Calculations on TiN (I4/mmm) with GFN1-xTB (tight binding) yield a cell volume V of 36.66 Å³ and a number of formula units Z of 2. Calculations on WAs (I41md) with PBEsol yield a cell volume V (Z = 4) of 128.3 Å³ and a volume per atom of 16.04 Å³. With r²SCAN+rVV10, we obtain for ArCr2CCl2 (P-3m1) a cell volume V of 102.1 Å³, a number of atoms in the cell of 6 and a volume per atom of 17.02 Å³. With PBEsol, we obtain for MnLa2SiO6 (P4/mmm) a cell volume V (Z = 1) of 110.0 Å³ and a volume per atom of 11.00 Å³.